First-principles data

According to PBE0, B1 Ca1 La1 O4 (#190) has a calculated band gap of 5.82 eV.
At the r2SCAN+rVV10 level, Cl1 Nb1 O4 (#11) shows a static permittivity of 31.5.
According to PBE, B2 Nd1 S1 Zr1 (#156) has an energy of formation of -1.07 eV per atom.
According to r2SCAN, Br2 O1 Th1 (#11) has a volume of 27.5 Å³ per atom.